r2SCAN+rVV10 run on Bi2WO7 (space group Cc) finished: unit cell volume = 621.6 Å³, number of formula units Z = 4
DFT (PBE) run on rhombohedral ScInN2 (space group R-3m) finished: unit cell volume (hexagonal axes) = 146.6 Å³, number of formula units Z = 3
Stillinger-Weber (force field) run on triclinic CdHg5S2Se4 (space group P1) finished: unit cell volume = 324.3 Å³, number of atoms in the cell = 12, volume per atom = 27.03 Å³
MS-B86bl run on cubic RbKZnS (space group F-43m) finished: unit cell volume = 529.0 Å³, number of atoms in the cell = 16